PET-MAD-S 1.6 (machine-learned potential) gives Sr2HgAs2 (strontium mercury arsenide) in #36 a volume of 29 Å^3/atom.
r²SCAN+U gives AgMn2SnCl8 in P2/m a volume of 24 Å^3/atom.